DFT results

## V$_3$Mo$_2$Cr$_2$ intermetallic in C2/m, #12
r2SCAN results
E_above_hull: 76 meV per atom
cohesion energy: 4.62 eV/atom
density of states at the Fermi level: 0.68 per eV per atom
Sommerfeld parameter γ from the bare DOS at E$_F$: 11.27 mJ/(mol K²)
ρ: 7.83 g/cm³

## Nb$_2$NiSe$_2$S$_4$ in C2/m, #12
r2SCAN+rVV10 results
molar heat capacity at constant volume at 50 K: 41.4 J/(mol K)
molar heat capacity at constant volume at 100 K: 107.1 J/(mol K)
molar heat capacity at constant volume at 200 K: 176.4 J/(mol K)
molar heat capacity at constant volume at 298 K: 200.7 J/(mol K)
molar heat capacity at constant volume at 600 K: 217.8 J/(mol K)
molar heat capacity at constant volume at 1000 K: 222.3 J/(mol K)

## Ta$_3$VW intermetallic in C2/m, #12
r2SCAN results
E_above_hull: 59 meV per atom
cohesion energy: 7.35 eV/atom
density of states at the Fermi level: 0.81 per eV per atom
Sommerfeld parameter γ from the bare DOS at E$_F$: 9.55 mJ/(mol K²)
ρ: 15.32 g/cm³
formation energy per atom including spin-orbit coupling: -0.044 eV/atom

## SrAgF4 in I4/mcm
r2SCAN results
molar heat capacity at constant volume at 50 K: 34.8 J/(mol K)
molar heat capacity at constant volume at 100 K: 77.4 J/(mol K)
molar heat capacity at constant volume at 200 K: 118.8 J/(mol K)
molar heat capacity at constant volume at 298 K: 133.8 J/(mol K)
molar heat capacity at constant volume at 600 K: 145.2 J/(mol K)
molar heat capacity at constant volume at 1000 K: 148.2 J/(mol K)